Calculated properties

Ga5Mg (P-62m) | HISS | theoretical band gap: 0.00 eV
LiFeVP2O10H2 (P1) | hybrid DFT (HSE06) | theoretical band gap: 3.08 eV
SnPb3Se4 (I4/mmm) | hybrid DFT (HSE06) | theoretical band gap: 0.19 eV
C17H13N3O (P-1) | r2SCAN+rVV10 | theoretical band gap: 1.57 eV
sphalerite-type cadmium(II) selenide, +1.5% uniaxial strain along [110] | optB86b-vdW | theoretical band gap: 0.39 eV; vs expt.: unstrained CdSe (zincblende, F-43m): band gap 1.7 eV (300 K)
NbMoS4 (Pm) | hybrid DFT (HSE06) | theoretical band gap: 0.60 eV
VW3S2Se4Te2 (P3m1) | HSEsol | theoretical band gap: 0.00 eV
GaCeSe2 (P21/m) | hybrid DFT (HSE06) | theoretical band gap: 2.02 eV
Zn5Ag3Sr2 (P-4m2) | DFT (r2SCAN) | theoretical band gap: 0.00 eV
titanium monoboride (Pnma) | DFT (r2SCAN) | theoretical band gap: 0.00 eV; vs expt.: band gap 0 eV (a metal, no gap)
MgAg2GeSe4 (I-42m) | N12 | theoretical band gap: 0.28 eV
CoAsO4 (C2/m), +2.4% biaxial strain in the (100) plane, other dimensions held | HISS | theoretical band gap: 5.15 eV